[optB88-vdW] romarchite (SnO), 2D form, 4L: cleavage energy = 0.4 J/m²
[HSE06@PBE] Al2SeS (space group R3m): calculated band gap = 2.0 eV
[DFT (r2SCAN)] Li3Pd2Bi2 (space group R3m): least plasma energy over polarisations = 5.59 eV, share of sunlight that a flat surface absorbs = 31 %, plasmonic quality −ε1/ε2 at 633 nm = 2.80, reflectance at 633 nm = 80 %, transmittance of daylight through a film 10 nm thick = 75 %
[hybrid DFT (HSE06)] InSn2Cl5 (space group C2/m): calculated band gap = 2.6 eV
[DFT (r2SCAN)] Sc5Rh2Cd5 (space group F-43m), spin-unpolarized: volume = 21 Å³ per atom
[DFT (PBEsol)] HfSTe, sheet, +1.5% biaxial strain in its plane: lowest optical phonon at the zone centre (negative if imaginary) = 77.26 cm⁻¹
[anisotropic Eliashberg theory in PBEsol] Zr2NbCN2 (space group I4/mmm): superconducting temperature by anisotropic Eliashberg theory = 5.7 K
[DFT (PBE)] Ta2MoRh (space group Fm-3m): bulk modulus = 235 GPa
[r²SCAN+U+rVV10] LuMnO3 (space group Pnma): energy of formation = -3.0 eV per atom
[DFT (r2SCAN)] Rb2RhInH6 (space group Fm-3m): density-of-states mass of the electrons = 5.29 mₑ, electron mass in the lightest direction = 0.35 mₑ, electron mass in the heaviest direction = 0.35 mₑ, electrons' distance to the next band at their edge = 0.89 eV, density-of-states mass of the holes = 0.47 mₑ, hole mass in the lightest direction = 0.15 mₑ
[DFT (r2SCAN)] V2H (space group P42/mmc): net moment = 0.3 μB per atom
[r²SCAN+rVV10] Cu2TeS3 (space group Cc): calculated band gap = 0.8 eV